Compound & Space group & Functional & Third-law entropy at 298.15 K [J/(mol K)] \\
\hline
Ga2NP & P-4m2, tetragonal & PET-OMAD-S (machine-learned potential) & 89.12 \\
LiYS2 & R-3m, rhombohedral & PET-OMAD-S (machine-learned potential) & 114.24 \\